compound, space group, theory, formation energy [eV/atom]
sodium copper osmium oxide (NaCuOsO5), "C2/c, #15", DFT-r2SCAN, -1.13
VTaGe4, C2/m, BEEF-vdW, -0.09